Calculated properties

T2-phase B₂GeTa₅, (001) slab by DFT-r2SCAN => vacuum work function 4.57 eV
CuLa₂Si₃ in Fmmm by DFT-r2SCAN => mean E_vac for a set of vacancies 2.11 eV